1. HgGaAlS4 in I-4: r2SCAN shifted to the HSE06 gap refractive index at 589 nm (across c) 2.50, refractive index at 589 nm (along c) 2.43